Formula & Space group & System & Functional & Remark & Result \\
\hline
Co5 Cu1 Li4 O12 & C2 & - & r2SCAN+U & - & net magnetic moment μ 0.00 μB per atom \\
Ca1 Ni2 Si1 & R-3m & - & r2SCAN & - & interband ε_2 at 3 eV 9.0; interband ε_2 at 5 eV 5.5 \\
ordered Sr0.8Ca0.2S & I4/mmm & hole carriers & r2SCAN+SOC & - & thermopower S with 1e+18 carriers/cm³ at 900 K 724 μV K⁻¹; thermopower S with 1e+19 carriers/cm³ at 900 K 526 μV K⁻¹; thermopower S with 1e+20 carriers/cm³ at 900 K 331 μV K⁻¹; thermopower S with 1e+21 carriers/cm³ at 900 K 161 μV K⁻¹ \\
Mg1 Si1 Te4 Tl2 & I-42m & - & r2SCAN's bands fitted to HSE06's (with spin-orbit coupling) & - & input bandgap (HSE06+SOC) 0.90 eV \\
F13 Rb2 & P-1 & - & HSE06 & - & maximum absolute local magnetic moment on F (atomic-sphere integration) 0.49 μ_B \\
F5 Na2 O1 V1 & P1 & - & r2SCAN & - & V/N 15.5 Å³/atom \\
SrLa2In3 & P4/mmm & - & r2SCAN & - & abs. cross section per particle volume (small sphere in water, 400–700 nm) 21 μm²/μm³; abs. cross section per particle volume (small sphere in water, 700–1350 nm) 4.6 μm²/μm³ \\
As2 Be2 Ca1 & P-3m1 & hole carriers & HSE06+SOC & - & thermopower S with 1e+18 carriers/cm³ at room temperature 327 μV K⁻¹; thermopower S with 1e+19 carriers/cm³ at room temperature 155 μV K⁻¹; thermopower S with 1e+20 carriers/cm³ at room temperature 69 μV K⁻¹ \\
Al2 N1 P1 & R3m & -3% (0001) biaxial strain & LDA & - & V/N 14.0 Å³/atom \\
Fe7 Ni2 & P-3m1 & - & r2SCAN & - & unscreened intraband plasma energy 6.54 eV; minimum unscreened plasma energy over polarizations 6.45 eV; energy of the lowest plasmon mode 7.04 eV; plasmonic quality factor −ε_1/ε_2 at 633 nm 0.40; fraction of incident sunlight absorbed by an opaque specimen 34 %; visible light transmission (VLT) through a 10 nm film 24 % \\
F2 O3 Te2 & P-1 & - & r2SCAN and r2SCAN+rVV10 & - & high-frequency relative permittivity 4.02; ε_0 − ε_∞ 10.9; index of refraction (n) 2.00; birefringence 0.161; R (below E_g) 0.112; optical polarizability 11.9 Å³ per formula unit \\
Cu3 La2 Rh1 & Pmm2 & - & r2SCAN & - & mean Bader charge on lanthanum atoms 1.48 e; mean Bader charge on rhodium atoms -1.19 e; mean Bader charge on copper atoms -0.59 e \\
Ta2N(10-10)/BeSe(110) stack & - & - & r2SCAN+rVV10 & this method failed a lab check: work of separation & interface separation energy 1.60 J m⁻² \\
Cl8 Pb1 Pu1 Tl2 & P2/m & - & r2SCAN+rVV10 & - & energy above the convex hull 81 meV/atom; atomisation energy per atom 3.45 eV atom⁻¹; crystallographic density D_x 5.11 g cm⁻³; ΔE_f with SOC -1.559 eV atom⁻¹ \\
I2 Rb1 Tl1 & R-3m & - & r2SCAN shifted to the HSE06 gap+SOC & - & long-wavelength refractive index 2.01; high-frequency relative permittivity 4.05; real refractive index (589 nm) 2.12; long-wavelength refractive-index anisotropy 0.023; birefringence at 589 nm 0.034; Abbe number (ν_d) 13 \\
Mg2 Ti3 & R-3m & - & PBEsol & - & V/N 18.3 Å³/atom \\
Cr2 Pt1 Rh1 & I-4m2 & - & r2SCAN & - & E_form -0.20 eV atom⁻¹ \\
Al1 N1 O1 Zn1 & Pmn21 & temperature: 300 & r2SCAN & - & lattice thermal conductivity along the most conductive direction at room temperature (BTE, r2SCAN) 43.22 W/m-K; Tr(κ_L)/3 of the isotopically pure material at room temperature (BTE, r2SCAN functional) 37.65 W/m-K; r2SCAN BTE 4ph share of heat-carrying phonon scattering at room temperature 5.8 %; phonon mean free path at 50% cumulative lattice thermal conductivity at room temperature (BTE, r2SCAN) 200.0 nm; r2SCAN phonon thermal conductivity in the a direction at room temperature from Boltzmann transport theory 43.22 W/m-K; phonon thermal conductivity along b at room temperature from r²SCAN Boltzmann transport calculations 26.68 W/m-K \\
GaSnSbO6 & P-31c & electrons & HSE06+SOC & - & thermopower S with 1e+18 carriers/cm³ at 900 K -447 μV K⁻¹; thermopower S with 1e+19 carriers/cm³ at 900 K -254 μV K⁻¹; thermopower S with 1e+20 carriers/cm³ at 900 K -94 μV K⁻¹ \\
Cd3ZnSe2Te2 & P3m1 & - & WC & doubtful: the gap is so narrow that the bands may be crossed or inverted & calculated lowest direct band-gap energy E_dir 0.143 eV \\
Lu2RhCuGe4 & Amm2 & on the lattice of La2RhCuGe4 & vdW-DF2 & - & average DOS within approximately ±0.2 eV of the Fermi level 0.338 states/eV per atom \\
Ga1 Pd1 Pt1 & Pnma & - & r2SCAN & - & E_form -0.62 eV atom⁻¹ \\
Mn2AgSnS4 & I-42m & - & LDA & - & net magnetic moment μ 0.00 μB per atom \\
Ag2 F1 O1 & P-3m1 & - & r2SCAN & the magnetic order is undecided & net magnetic moment μ 0.06 μB per atom \\
Mn5Cr3O16 & Cm & - & r2SCAN+U & - & hole effective mass along a 1.6 m₀; effective mass of holes in the b direction 3.0 m₀; m_h* along c 35 m₀ \\
Na2TlCrCl8 & P2/m & - & r2SCAN+U+rVV10 & - & energy above the convex hull 39 meV/atom; crystallographic density D_x 3.38 g cm⁻³; ΔE_f with SOC -1.412 eV atom⁻¹ \\
Si11 Sn1 & P3m1 & - & r2SCAN & doubtful: two programs disagree under PBEsol & average lattice thermal conductivity at room temperature 51.93 W/m-K; κ_L perpendicular to c at room temperature 69.63 W/m-K; c-axis phonon thermal conductivity κ_ph at room temperature 16.54 W/m-K; direction-averaged lattice contribution to the thermal conductivity at room temperature with every element isotopically pure 56.41 W/m-K \\
ordered In0.5Al0.5Bi & Amm2 & - & N12 & doubtful: it includes the strain energy of another functional's geometry & E_form 0.20 eV atom⁻¹ \\
Co1 Si1 Zr1 & P4/nmm & - & r2SCAN & - & incompressibility K 148 GPa \\
Co1 Mg6 Ni1 O8 & P4/mmm & - & r2SCAN+U & - & CBM effective mass 42.00 m₀ \\
thiospinel ZnCr2S4 & - & - & PBEsol & - & m_spin(Cr) 2.52 μ_B \\
Cr1 I8 Li6 & I4/mmm & - & r2SCAN+U+rVV10 & - & T_C 19 K; T_MF 24 K; Curie–Weiss temperature 24 K; magnon energy bandwidth 6.8 meV \\